{"formula": "SnBi3Sb4", "sg": "Amm2, no. 38", "case": "121Sb Mössbauer parameters", "xc": "r²SCAN+rVV10", "mean isomer shift against InSb [mm/s]": -1.87}
{"formula": "W2Mo3S9Se", "sg": "Cm, no. 8", "case": "freestanding sheet, 1 layer", "xc": "PET-OMat-S+D3(BJ) (machine-learned potential)", "energy of formation [eV per atom]": -0.86}
{"formula": "benitoite-type BaSi4O9", "xc": "LAK", "remark": "doubtful: it includes the strain energy of another functional's geometry", "energy of formation [eV per atom]": -3.13}
{"formula": "Cs2MnSe2", "sg": "Ibam, no. 72", "xc": "r²SCAN+rVV10", "mean surface energy of the equilibrium shape [J/m²]": 0.15, "share of the equilibrium shape on its main form of face [%]": 45, "flatness of the equilibrium shape": 1.11, "elongation of the equilibrium shape": 3.69, "formation energy of a 5 nm particle [eV per atom]": -1.194}
{"formula": "InAl3P4", "sg": "P-43m, no. 215", "case": "mobile electrons", "xc": "HSE06 + spin-orbit coupling", "highest power factor over relaxation time (with a coefficient of at least 100 microvolt per K, 600 K) [×10¹⁰ W/(m K² s)]": 29}
{"formula": "InGa5AlSb7", "sg": "Cm, no. 8", "case": "substitutional Sn on the Sb site (Sn_Sb) (site 4 of 7), 1 in 21", "xc": "r²SCAN+SOC", "remark": "doubtful: it includes the strain energy of another functional's geometry", "substitution energy [eV]": 0.60}
{"formula": "NbAgAu2", "sg": "P4/mmm, no. 123", "xc": "DFT-r2SCAN", "interband ε2 (0.5 eV)": 68, "interband ε2 (0.75 eV)": 36, "interband ε2 (1 eV)": 36, "interband ε2 (1.25 eV)": 30, "interband ε2 (1.5 eV)": 26, "interband ε2 (2 eV)": 17}
{"formula": "Th3P4-type Nd3Te4", "xc": "vdW-DF-cx", "energy of formation [eV per atom]": -1.49}